- La4IrPtAg2 [P2/m]: r2SCAN (remark: metallic, and in good metals electrons carry most of the heat) B/G 2.59, longitudinal acoustic velocity 3.11 km/s, v_t 1.57 km/s, mean sound velocity v_m 1.76 km/s, Debye temperature 170 K, amorphous limit of the lattice thermal conductivity 0.37 W/m-K
- InPS4 [P-1]: r²SCAN+rVV10 B/G 1.72, longitudinal acoustic velocity 3.33 km/s, v_t 1.91 km/s, mean sound velocity v_m 2.12 km/s, Debye temperature 221 K, amorphous limit of the lattice thermal conductivity 0.49 W/m-K
- Y3O3S [R-3]: r2SCAN B/G 1.85, longitudinal acoustic velocity 6.40 km/s, v_t 3.59 km/s, mean sound velocity v_m 3.99 km/s, Debye temperature 460 K, amorphous limit of the lattice thermal conductivity 1.1 W/m-K
- Co3Ir [P63/mmc]: r2SCAN (remark: metallic, and in good metals electrons carry most of the heat) B/G 2.84, longitudinal acoustic velocity 5.28 km/s, v_t 2.59 km/s, mean sound velocity v_m 2.90 km/s, Debye temperature 380 K, amorphous limit of the lattice thermal conductivity 1.1 W/m-K
- Hf4ZrN6 [Cmcm]: r2SCAN (remark: metallic, and in good metals electrons carry most of the heat) B/G 1.90, longitudinal acoustic velocity 6.05 km/s, v_t 3.36 km/s, mean sound velocity v_m 3.75 km/s, Debye temperature 488 K, amorphous limit of the lattice thermal conductivity 1.4 W/m-K
- TaTe2 [C2/m]: r²SCAN+rVV10 B/G 1.79, longitudinal acoustic velocity 2.64 km/s, v_t 1.49 km/s, mean sound velocity v_m 1.66 km/s, Debye temperature 164 K, amorphous limit of the lattice thermal conductivity 0.34 W/m-K
- LaMg3As3 [P63/mmc]: r²SCAN+rVV10 B/G 1.70, longitudinal acoustic velocity 5.07 km/s, v_t 2.91 km/s, mean sound velocity v_m 3.24 km/s, Debye temperature 328 K, amorphous limit of the lattice thermal conductivity 0.70 W/m-K
- antiperovskite Nd3SnN [Pm-3m]: r²SCAN+rVV10 (remark: metallic, and in good metals electrons carry most of the heat) B/G 1.57, longitudinal acoustic velocity 4.62 km/s, v_t 2.71 km/s, mean sound velocity v_m 3.00 km/s, Debye temperature 307 K, amorphous limit of the lattice thermal conductivity 0.66 W/m-K
- SrZnP2 [Pnma]: r2SCAN (remark: metallic, and in good metals electrons carry most of the heat) B/G 1.51, longitudinal acoustic velocity 5.14 km/s, v_t 3.05 km/s, mean sound velocity v_m 3.37 km/s, Debye temperature 364 K, amorphous limit of the lattice thermal conductivity 0.82 W/m-K
- HfTi5 [Immm]: r2SCAN (remark: metallic, and in good metals electrons carry most of the heat) B/G 1.65, longitudinal acoustic velocity 5.44 km/s, v_t 3.15 km/s, mean sound velocity v_m 3.50 km/s, Debye temperature 396 K, amorphous limit of the lattice thermal conductivity 0.94 W/m-K
- Ni5Zn2Si [I4/mmm]: r2SCAN (remark: metallic, and in good metals electrons carry most of the heat) B/G 2.60, longitudinal acoustic velocity 5.88 km/s, v_t 2.97 km/s, mean sound velocity v_m 3.33 km/s, Debye temperature 445 K, amorphous limit of the lattice thermal conductivity 1.3 W/m-K
- Sr3PdAs4 [Immm]: r²SCAN+rVV10 (remark: metallic, and in good metals electrons carry most of the heat) B/G 2.05, longitudinal acoustic velocity 4.21 km/s, v_t 2.29 km/s, mean sound velocity v_m 2.55 km/s, Debye temperature 253 K, amorphous limit of the lattice thermal conductivity 0.54 W/m-K
- Mg6ZnAl [P-6m2]: r2SCAN (remark: metallic, and in good metals electrons carry most of the heat) B/G 2.16, longitudinal acoustic velocity 5.61 km/s, v_t 3.00 km/s, mean sound velocity v_m 3.35 km/s, Debye temperature 367 K, amorphous limit of the lattice thermal conductivity 0.87 W/m-K
- CeScO3 [Pnma]: r²SCAN+U B/G 1.98, longitudinal acoustic velocity 6.93 km/s, v_t 3.81 km/s, mean sound velocity v_m 4.24 km/s, Debye temperature 535 K, amorphous limit of the lattice thermal conductivity 1.5 W/m-K
- WMoCr4 [F-43m]: r2SCAN (remark: metallic, and in good metals electrons carry most of the heat) B/G 4.16, longitudinal acoustic velocity 5.99 km/s, v_t 2.56 km/s, mean sound velocity v_m 2.89 km/s, Debye temperature 367 K, amorphous limit of the lattice thermal conductivity 1.1 W/m-K
- YTiMnGe2 [I-4m2]: r2SCAN (remark: metallic, and in good metals electrons carry most of the heat) B/G 1.65, longitudinal acoustic velocity 5.16 km/s, v_t 2.99 km/s, mean sound velocity v_m 3.32 km/s, Debye temperature 373 K, amorphous limit of the lattice thermal conductivity 0.88 W/m-K
- MoNi8 [I4/mmm]: r2SCAN (remark: metallic, and in good metals electrons carry most of the heat) B/G 2.40, longitudinal acoustic velocity 6.18 km/s, v_t 3.20 km/s, mean sound velocity v_m 3.58 km/s, Debye temperature 481 K, amorphous limit of the lattice thermal conductivity 1.4 W/m-K
- CuAlCl4 [P-42c]: r2SCAN B/G 1.89, longitudinal acoustic velocity 3.12 km/s, v_t 1.74 km/s, mean sound velocity v_m 1.93 km/s, Debye temperature 198 K, amorphous limit of the lattice thermal conductivity 0.43 W/m-K
- Ca4Ga3Si [Pmm2]: r2SCAN (remark: metallic, and in good metals electrons carry most of the heat) B/G 1.52, longitudinal acoustic velocity 5.07 km/s, v_t 3.00 km/s, mean sound velocity v_m 3.33 km/s, Debye temperature 336 K, amorphous limit of the lattice thermal conductivity 0.71 W/m-K
- Nd8CoGa3 [P63mc]: r2SCAN (remark: metallic, and in good metals electrons carry most of the heat) B/G 2.70, longitudinal acoustic velocity 3.13 km/s, v_t 1.56 km/s, mean sound velocity v_m 1.75 km/s, Debye temperature 172 K, amorphous limit of the lattice thermal conductivity 0.38 W/m-K
- YScAg6 [C2/m]: r2SCAN (remark: metallic, and in good metals electrons carry most of the heat) B/G 3.17, longitudinal acoustic velocity 3.90 km/s, v_t 1.84 km/s, mean sound velocity v_m 2.07 km/s, Debye temperature 231 K, amorphous limit of the lattice thermal conductivity 0.59 W/m-K
- In6IrSe2S [P1]: r²SCAN+rVV10 (remark: metallic, and in good metals electrons carry most of the heat) B/G 2.67, longitudinal acoustic velocity 3.05 km/s, v_t 1.53 km/s, mean sound velocity v_m 1.71 km/s, Debye temperature 170 K, amorphous limit of the lattice thermal conductivity 0.38 W/m-K
- Y5Co2O12 [P1]: r²SCAN+U B/G 2.12, longitudinal acoustic velocity 7.17 km/s, v_t 3.86 km/s, mean sound velocity v_m 4.31 km/s, Debye temperature 554 K, amorphous limit of the lattice thermal conductivity 1.5 W/m-K
- Pr2Ta2O7Cl2 [C2/m]: r2SCAN B/G 2.21, longitudinal acoustic velocity 5.62 km/s, v_t 2.98 km/s, mean sound velocity v_m 3.33 km/s, Debye temperature 403 K, amorphous limit of the lattice thermal conductivity 1.1 W/m-K
- Cu2Au2Zn7 [C2/m]: r2SCAN (remark: metallic, and in good metals electrons carry most of the heat) B/G 2.48, longitudinal acoustic velocity 4.20 km/s, v_t 2.15 km/s, mean sound velocity v_m 2.41 km/s, Debye temperature 294 K, amorphous limit of the lattice thermal conductivity 0.80 W/m-K
- CCl2F2 [Fdd2]: r²SCAN+rVV10 B/G 2.64, longitudinal acoustic velocity 2.53 km/s, v_t 1.27 km/s, mean sound velocity v_m 1.42 km/s, Debye temperature 160 K, amorphous limit of the lattice thermal conductivity 0.40 W/m-K
- MnTiO4 [P2/c]: r²SCAN+U B/G 1.90, longitudinal acoustic velocity 9.04 km/s, v_t 5.03 km/s, mean sound velocity v_m 5.60 km/s, Debye temperature 781 K, amorphous limit of the lattice thermal conductivity 2.3 W/m-K
- Ca2CuZn2P3 [P63/mmc]: r2SCAN B/G 1.46, longitudinal acoustic velocity 6.02 km/s, v_t 3.60 km/s, mean sound velocity v_m 3.98 km/s, Debye temperature 447 K, amorphous limit of the lattice thermal conductivity 1.0 W/m-K
- YIrAl4Ge2 [R-3m]: r2SCAN (remark: metallic, and in good metals electrons carry most of the heat) B/G 1.80, longitudinal acoustic velocity 5.48 km/s, v_t 3.09 km/s, mean sound velocity v_m 3.44 km/s, Debye temperature 382 K, amorphous limit of the lattice thermal conductivity 0.90 W/m-K
- Ag7AsS6 [P213]: r2SCAN B/G 3.44, longitudinal acoustic velocity 3.40 km/s, v_t 1.55 km/s, mean sound velocity v_m 1.75 km/s, Debye temperature 190 K, amorphous limit of the lattice thermal conductivity 0.48 W/m-K
- CsHSO4 [P21/m]: r2SCAN B/G 2.43, longitudinal acoustic velocity 2.94 km/s, v_t 1.52 km/s, mean sound velocity v_m 1.70 km/s, Debye temperature 200 K, amorphous limit of the lattice thermal conductivity 0.52 W/m-K
- CaCu3Ga2Ru2O12 [C2/m]: r2SCAN B/G 2.03, longitudinal acoustic velocity 7.49 km/s, v_t 4.08 km/s, mean sound velocity v_m 4.55 km/s, Debye temperature 630 K, amorphous limit of the lattice thermal conductivity 1.9 W/m-K